DFT results

Formula & Symmetry & System & Functional & Result \\
\hline
cubic NpCo$_2$ & No. 227 & biaxial ε$_∥$ = +0.75%, (001) plane & DFT (PBEsol) & density 15.27 g/cm³; mean distance to the nearest neighbour 2.503 Å; shortest distance from Np to its first shell of neighbours 2.757 Å; longest distance from Np to its first shell of neighbours 2.927 Å; strain normal to the (001) plane -1.846 % \\
orthorhombic Hf$_2$Cu$_2$Ga$_3$ & No. 63 & - & DFT (r2SCAN) & colour CIELAB (L*) 77; colour CIELAB (a*) -1; colour CIELAB (b*) 5; colour CIELAB (C*) 5 \\
Al3BC3 & P63cm & C on Al's site, site 4b at 1/3 2/3 0.03 & hybrid DFT (HSE06) & transition level above valence band (+1/0) 1.75 eV; transition level below conduction band (+1/0) 0.82 eV \\
orthorhombic Al$_6$P$_5$As & No. 21 & - & DFT (r2SCAN) & lattice constant a 5.506 Å; lattice constant b 16.51 Å; lattice constant c 5.505 Å; density 2.599 g/cm³; mean distance to the nearest neighbour 2.377 Å; shortest distance from P to its first shell of neighbours 2.371 Å \\